crystal  symmetry  case  method  remark  result
dilithium cyanamide (Li₂CN₂)  I4/mmm, no. 139  N self-interstitial  HSE06  -  (+1/0) defect level above the top of the valence band 2.79 eV; donor ionization energy (+1/0) 2.10 eV; acceptor ionization energy (0/−1) 3.22 eV; (0/−1) defect level below the bottom of the conduction band 1.67 eV; (−1/−2) defect level above the top of the valence band 4.29 eV; (−1/−2) defect level below the bottom of the conduction band 0.61 eV
amorphous In59Sn24Si17 oxide  -  -  r2SCAN+rVV10  a learned potential made the glass  ρ 6.092 g cm⁻³; elastic modulus 105.817 GPa; average cation coordination number 5.415; average bond length d_avg 2.067 Å; energy of formation -1.994 eV atom⁻¹
Fe5Al3  Cmmm  -  r2SCAN  -  mean atoms-in-molecules (AIM) charge on Fe -0.81 e; mean atoms-in-molecules (AIM) charge on Al 1.35 e
CaPdCd2  Pnma  -  r2SCAN  -  4d orbital population per Pd atom (occupied states) 9.7; palladium 4d band centre (filled states only, Fermi level at zero) -2.99 eV; 4d orbital population per Cd atom (occupied states) 10; cadmium 4d band centre (filled states only, Fermi level at zero) -9.06 eV
Cs₃Sc₂US₆  C2/m, no. 12  -  r2SCAN+rVV10  -  3p orbital population per S atom (occupied states) 4.9; sulfur 3p band centre (filled states only, Fermi level at zero) -3.79 eV
La₆YMg₂  Fmmm, no. 69  -  r2SCAN  -  normalized volume derivative of the magnetic moment, (V/M)(dM/dV) 5.17; incompressibility K 24.7 GPa
Pd₉PtAu₂  P4/mmm, no. 123  -  r2SCAN  -  N(E_F) including spin-orbit coupling 1.41 per eV per atom
Ba₃Pt₂Ag₃  Cmcm, no. 63  -  r2SCAN  -  Ba 5d partial density of states at the Fermi level per eV per Ba atom 0.31; Pt 5d partial density of states at the Fermi level per eV per Pt atom 0.12; Ag 4d partial density of states at the Fermi level per eV per Ag atom 0.028